DFT results

Calculations on Au<sub>9</sub>Pd<sub>3</sub>Ca<sub>2</sub> (C222) with r2SCAN yield an electrons per atom (filled shells, Pd 4d) of 9.4, a band centre from the Fermi level (filled shells, Pd 4d) of -2.36 eV, an electrons per atom (filled shells, Au 5d) of 9.8 and a band centre from the Fermi level (filled shells, Au 5d) of -4.37 eV.
Calculations on Y5Ta2C7 (Cmmm) with r2SCAN yield an electrons per atom (filled shells, Y 4d) of 1.9, a band centre from the Fermi level (filled shells, Y 4d) of -2.80 eV, an electrons per atom (filled shells, Ta 5d) of 3.6, a band centre from the Fermi level (filled shells, Ta 5d) of -2.91 eV, an electrons per atom (filled shells, C 2p) of 3.3 and a band centre from the Fermi level (filled shells, C 2p) of -3.41 eV.
Calculations on C4H12BN (P-1) with r2SCAN+rVV10 yield an electrons per atom (filled shells, C 2p) of 3.1, a band centre from the valence band top (filled shells, C 2p) of -3.71 eV, an electrons per atom (filled shells, H 1s) of 0.7, a band centre from the valence band top (filled shells, H 1s) of -3.87 eV, an electrons per atom (filled shells, B 2p) of 2.3 and a band centre from the valence band top (filled shells, B 2p) of -1.59 eV.
Calculations on Ta<sub>2</sub>PuO<sub>7</sub> (C2/m) with r2SCAN+U yield an electrons per atom (filled shells, O 2p) of 4.8 and a band centre from the valence band top (filled shells, O 2p) of -2.67 eV.
With r2SCAN, we obtain for Pt<sub>2</sub>Mg<sub>4</sub>CaSr (Amm2) an electrons per atom (filled shells, Pt 5d) of 9.6 and a band centre from the Fermi level (filled shells, Pt 5d) of -3.25 eV.
Calculations on InCr2VO6 (R3) with r2SCAN+U yield an electrons per atom (filled shells, In 5s) of 0.5, a band centre from the valence band top (filled shells, In 5s) of -6.34 eV, an electrons per atom (filled shells, In 5p) of 0.7, a band centre from the valence band top (filled shells, In 5p) of -5.10 eV, an electrons per atom (filled shells, Cr 3d) of 4.1 and a band centre from the valence band top (filled shells, Cr 3d) of -2.88 eV.
Calculations on WTlSbO<sub>6</sub> (Ima2) with r2SCAN yield an electrons per atom (filled shells, Tl 6s) of 1.9, a band centre from the valence band top (filled shells, Tl 6s) of -2.22 eV, an electrons per atom (filled shells, Tl 6p) of 0.4, a band centre from the valence band top (filled shells, Tl 6p) of -2.14 eV, an electrons per atom (filled shells, W 5d) of 3.1 and a band centre from the valence band top (filled shells, W 5d) of -4.18 eV.
Calculations on Sn<sub>3</sub>Pt<sub>2</sub>NiCeLa<sub>2</sub> (Amm2) with r2SCAN yield an electrons per atom (filled shells, Sn 5s) of 1.4, a band centre from the Fermi level (filled shells, Sn 5s) of -7.65 eV, an electrons per atom (filled shells, Sn 5p) of 2.7 and a band centre from the Fermi level (filled shells, Sn 5p) of -2.89 eV.
Calculations on Ga<sub>2</sub>CuY (R-3m) with r2SCAN yield an electrons per atom (filled shells, Y 4d) of 2.0, a band centre from the Fermi level (filled shells, Y 4d) of -2.06 eV, an electrons per atom (filled shells, Cu 3d) of 9.7, a band centre from the Fermi level (filled shells, Cu 3d) of -3.50 eV, an electrons per atom (filled shells, Ga 4s) of 1.1 and a band centre from the Fermi level (filled shells, Ga 4s) of -6.53 eV.
With r2SCAN, we obtain for AlGaMgGe (Pm) an electrons per atom (filled shells, Ga 4s) of 1.2, a band centre from the Fermi level (filled shells, Ga 4s) of -6.13 eV, an electrons per atom (filled shells, Ga 4p) of 2.3, a band centre from the Fermi level (filled shells, Ga 4p) of -3.93 eV, an electrons per atom (filled shells, Al 3p) of 2.0 and a band centre from the Fermi level (filled shells, Al 3p) of -4.50 eV.
Calculations on GaAcSe<sub>2</sub> (P2<sub>1</sub>/m) with r2SCAN+rVV10 yield an electrons per atom (filled shells, Ga 4s) of 1.5, a band centre from the valence band top (filled shells, Ga 4s) of -4.22 eV, an electrons per atom (filled shells, Ga 4p) of 1.4, an electrons per atom (filled shells, Ac 6d) of 1.9, an electrons per atom (filled shells, Ac 5f) of 0.5 and a band centre from the valence band top (filled shells, Ac 5f) of -2.18 eV.
Calculations on Au<sub>2</sub>Ca<sub>5</sub>N<sub>4</sub> (P4/ncc) with r2SCAN yield an electrons per atom (filled shells, Au 5d) of 9.4, a band centre from the valence band top (filled shells, Au 5d) of -4.42 eV, an electrons per atom (filled shells, N 2p) of 4.7 and a band centre from the valence band top (filled shells, N 2p) of -1.68 eV.
Calculations on ZnCrTi(PO4)3 (R3c) with r2SCAN+U yield an electrons per atom (filled shells, Zn 3d) of 10, a band centre from the valence band top (filled shells, Zn 3d) of -5.26 eV, an electrons per atom (filled shells, Cr 3d) of 4.0, a band centre from the valence band top (filled shells, Cr 3d) of -2.30 eV, an electrons per atom (filled shells, Ti 3d) of 1.9 and a band centre from the valence band top (filled shells, Ti 3d) of -4.88 eV.
Calculations on NpPdI<sub>6</sub> (C2/m) with r2SCAN+rVV10 yield an electrons per atom (filled shells, Pd 4d) of 9.1, a band centre from the valence band top (filled shells, Pd 4d) of -2.00 eV, an electrons per atom (filled shells, Np 6d) of 2.3, an electrons per atom (filled shells, Np 5f) of 4.0, a band centre from the valence band top (filled shells, Np 5f) of -0.82 eV and an electrons per atom (filled shells, I 5p) of 5.1.
Calculations on Rh<sub>6</sub>NbSc (Fm-3m) with r2SCAN yield an electrons per atom (filled shells, Sc 3d) of 1.8, a band centre from the Fermi level (filled shells, Sc 3d) of -2.56 eV, an electrons per atom (filled shells, Nb 4d) of 4.0, a band centre from the Fermi level (filled shells, Nb 4d) of -2.93 eV, an electrons per atom (filled shells, Rh 4d) of 8.2 and a band centre from the Fermi level (filled shells, Rh 4d) of -2.70 eV.
Calculations on CaZr4Zn5 (P4/mmm) with r2SCAN yield an electrons per atom (filled shells, Zr 4d) of 3.6, a band centre from the Fermi level (filled shells, Zr 4d) of -1.73 eV, an electrons per atom (filled shells, Zn 3d) of 9.9 and a band centre from the Fermi level (filled shells, Zn 3d) of -7.32 eV.
Calculations on SnRb<sub>4</sub>S<sub>4</sub> (P-43n) with r2SCAN+rVV10 yield an electrons per atom (filled shells, Rb 4p) of 6.0, a band centre from the valence band top (filled shells, Rb 4p) of -9.95 eV, an electrons per atom (filled shells, Sn 5s) of 1.1, a band centre from the valence band top (filled shells, Sn 5s) of -7.58 eV, an electrons per atom (filled shells, Sn 5p) of 2.1 and an electrons per atom (filled shells, S 3p) of 5.1.
Calculations on GaTa<sub>4</sub>Si (P4/mcc) with r2SCAN yield an electrons per atom (filled shells, Ta 5d) of 4.0, a band centre from the Fermi level (filled shells, Ta 5d) of -2.37 eV, an electrons per atom (filled shells, Ga 4s) of 1.0, a band centre from the Fermi level (filled shells, Ga 4s) of -7.71 eV, an electrons per atom (filled shells, Ga 4p) of 2.5 and a band centre from the Fermi level (filled shells, Ga 4p) of -3.61 eV.
With r2SCAN+U, we obtain for VZnFrP<sub>6</sub>O<sub>18</sub> (P1) an electrons per atom (filled shells, O 2p) of 4.8 and a band centre from the valence band top (filled shells, O 2p) of -4.30 eV.
Calculations on LaY2In2 (Cmcm) with r2SCAN yield an electrons per atom (filled shells, La 5d) of 2.2, a band centre from the Fermi level (filled shells, La 5d) of -1.50 eV, an electrons per atom (filled shells, La 4f) of 0.1, a band centre from the Fermi level (filled shells, La 4f) of -0.90 eV, an electrons per atom (filled shells, Y 4d) of 2.0 and a band centre from the Fermi level (filled shells, Y 4d) of -1.31 eV.
With r2SCAN+rVV10, we obtain for C20H22N8Pd (P-1) an electrons per atom (filled shells, H 1s) of 0.7 and a band centre from the valence band top (filled shells, H 1s) of -5.61 eV.
Calculations on C<sub>9</sub>H<sub>4</sub>OF<sub>4</sub> (P1) with r2SCAN+rVV10 yield an electrons per atom (filled shells, C 2p) of 2.5, a band centre from the valence band top (filled shells, C 2p) of -5.14 eV, an electrons per atom (filled shells, H 1s) of 0.7, a band centre from the valence band top (filled shells, H 1s) of -5.75 eV, an electrons per atom (filled shells, O 2p) of 4.2 and a band centre from the valence band top (filled shells, O 2p) of -4.30 eV.
Calculations on BaRu(AsO4)2 (P-3) with r2SCAN yield an electrons per atom (filled shells, As 4p) of 1.2, a band centre from the valence band top (filled shells, As 4p) of -6.14 eV, an electrons per atom (filled shells, O 2p) of 5.0 and a band centre from the valence band top (filled shells, O 2p) of -3.98 eV.
Calculations on In<sub>2</sub>CuMg<sub>2</sub> (Ibam) with r2SCAN yield an electrons per atom (filled shells, Cu 3d) of 9.8, a band centre from the Fermi level (filled shells, Cu 3d) of -3.53 eV, an electrons per atom (filled shells, In 5s) of 1.5, a band centre from the Fermi level (filled shells, In 5s) of -5.12 eV, an electrons per atom (filled shells, In 5p) of 2.6 and a band centre from the Fermi level (filled shells, In 5p) of -2.85 eV.
With r2SCAN, we obtain for Hf3TaSb (C2/m) an electrons per atom (filled shells, Hf 5d) of 3.1, a band centre from the Fermi level (filled shells, Hf 5d) of -1.92 eV, an electrons per atom (filled shells, Ta 5d) of 4.0, a band centre from the Fermi level (filled shells, Ta 5d) of -1.61 eV, an electrons per atom (filled shells, Sb 5s) of 1.4 and a band centre from the Fermi level (filled shells, Sb 5s) of -10.61 eV.
Calculations on Au<sub>5</sub>Pt<sub>4</sub> (I4/mmm) with r2SCAN yield an electrons per atom (filled shells, Pt 5d) of 9.1, a band centre from the Fermi level (filled shells, Pt 5d) of -2.68 eV, an electrons per atom (filled shells, Au 5d) of 9.7 and a band centre from the Fermi level (filled shells, Au 5d) of -4.18 eV.
With r2SCAN, we obtain for Ga<sub>2</sub>YCa (P4/mmm) an electrons per atom (filled shells, Y 4d) of 2.1, a band centre from the Fermi level (filled shells, Y 4d) of -2.25 eV, an electrons per atom (filled shells, Ga 4s) of 1.4, a band centre from the Fermi level (filled shells, Ga 4s) of -6.14 eV, an electrons per atom (filled shells, Ga 4p) of 2.4 and a band centre from the Fermi level (filled shells, Ga 4p) of -1.78 eV.
Calculations on Pt<sub>2</sub>VTi (P4/mmm) with r2SCAN yield an electrons per atom (filled shells, Ti 3d) of 2.9, a band centre from the Fermi level (filled shells, Ti 3d) of -2.42 eV, an electrons per atom (filled shells, V 3d) of 3.8, a band centre from the Fermi level (filled shells, V 3d) of -1.91 eV, an electrons per atom (filled shells, Pt 5d) of 8.9 and a band centre from the Fermi level (filled shells, Pt 5d) of -4.28 eV.
Calculations on MnK<sub>6</sub>Te<sub>4</sub> (P6<sub>3</sub>mc) with r2SCAN+rVV10 yield an electrons per atom (filled shells, Te 5p) of 5.3 and a band centre from the valence band top (filled shells, Te 5p) of -1.09 eV.
With r2SCAN, we obtain for PtRhMn<sub>2</sub> (P4/mmm) an electrons per atom (filled shells, Mn 3d) of 5.5, a band centre from the Fermi level (filled shells, Mn 3d) of -3.04 eV, an electrons per atom (filled shells, Rh 4d) of 8.5, a band centre from the Fermi level (filled shells, Rh 4d) of -2.35 eV, an electrons per atom (filled shells, Pt 5d) of 9.1 and a band centre from the Fermi level (filled shells, Pt 5d) of -3.55 eV.
With r2SCAN+rVV10, we obtain for GaInZnTeS<sub>3</sub> (P1) an electrons per atom (filled shells, S 3p) of 4.8 and a band centre from the valence band top (filled shells, S 3p) of -2.68 eV.
Calculations on TaInBaO<sub>5</sub> (C2/c) with r2SCAN yield an electrons per atom (filled shells, Ba 5p) of 5.9, a band centre from the valence band top (filled shells, Ba 5p) of -10.25 eV, an electrons per atom (filled shells, In 5s) of 0.5, a band centre from the valence band top (filled shells, In 5s) of -4.92 eV, an electrons per atom (filled shells, In 5p) of 0.8 and a band centre from the valence band top (filled shells, In 5p) of -2.93 eV.